r2SCAN predicts that the Hf-Mn-Ir compound Hf2MnIr in P4/mmm has a color coordinate L* of 75, a colour parameter a* of 1, a colour coordinate b* of -5 and a CIE 1976 a,b chroma of 5.

r2SCAN gives tantalum iron boride (Ta7Fe3B8) in P6/mmm a color coordinate L* of 76, a colour parameter a* of 2, a colour coordinate b* of 2 and a CIE 1976 a,b chroma of 2.

r2SCAN predicts that AlZr2C MAX phase in P63/mmc has a color coordinate L* of 70, a colour parameter a* of 6, a colour coordinate b* of -5 and a CIE 1976 a,b chroma of 8.

r2SCAN gives Sc6Ge2SiTe3 in C2/m a color coordinate L* of 69, a colour parameter a* of 4, a colour coordinate b* of 0.00 and a CIE 1976 a,b chroma of 4.

r2SCAN predicts that the Mg-Pd-Bi compound Mg3Pd12Bi in P4/mmm has a color coordinate L* of 83, a colour parameter a* of 0.00, a colour coordinate b* of 0.00 and a CIE 1976 a,b chroma of 0.00.

r2SCAN predicts that SrTaIr2Al in I-4m2 has a color coordinate L* of 74, a colour parameter a* of 4, a colour coordinate b* of 0.00 and a CIE 1976 a,b chroma of 4.

r2SCAN+rVV10 predicts that radium gallium nitride (Ra3GaN3) in P63/m has a color coordinate L* of 57, a colour parameter a* of -2, a colour coordinate b* of -3 and a CIE 1976 a,b chroma of 4.

r2SCAN predicts that magnesium nickel rhodium antimonide (MgNiRhSb) in F-43m has a color coordinate L* of 71, a colour parameter a* of -2, a colour coordinate b* of -8 and a CIE 1976 a,b chroma of 9.

r2SCAN predicts that NbNiB3 in Cmcm has a color coordinate L* of 79, a colour parameter a* of -2, a colour coordinate b* of 4 and a CIE 1976 a,b chroma of 4.

r2SCAN predicts that MgCu2-type Al2Sr in Fd-3m has a color coordinate L* of 80, a colour parameter a* of 6, a colour coordinate b* of -1 and a CIE 1976 a,b chroma of 6.

r2SCAN gives the Mo-Fe-Ni-Rh compound MoFeNiRh in I-4m2 a color coordinate L* of 83, a colour parameter a* of 1, a colour coordinate b* of -1 and a CIE 1976 a,b chroma of 2.

r2SCAN gives the Y-Cu-Ag compound Y4CuAg3 in P4/mmm a color coordinate L* of 70, a colour parameter a* of 7, a colour coordinate b* of 7 and a CIE 1976 a,b chroma of 10.